First-principles data

UCl2F2 in C2/m was studied in r2SCAN+rVV10, where its hole mass within layers equals 15 m_e, its hole density of states mass equals 8.7 m_e, its effective density of valence states at 300 K equals 6.4e+20 per cm³, its distance to the next valence band of its spin equals 0.00 eV and its distance to the valence top of the other spin equals 2.19 eV.